Calculated properties

## Sr₅MgS₆ (C2/m), fixed Ca₅MgS₆ cell
DFT-PBEsol results
remark: without LO-TO splitting
maximum zone-center phonon frequency (no LO-TO splitting): 308 cm⁻¹